DFT results

| compound | symmetry | theory | result |
|---|---|---|---|
| CaLu4ON4 | No. 139 | r2SCAN | unit cell volume 268.0 Å³; number of atoms in the cell 20 |
| Ca2RhGe | Amm2 | r2SCAN | unit cell volume 195.0 Å³; number of atoms in the cell 8; volume per atom 24.38 Å³ |